Crystal; Space group; Theory; Result
Ga3Zn2Sr3; Cmcm; r²SCAN; "wavelength of the reflectance dip 400 nm; reflectance at the dip 47 %"
rock-salt MgO; -; DD-r2SCANH; Eg^dir − Eg (DD-r2SCANH) 0.00 eV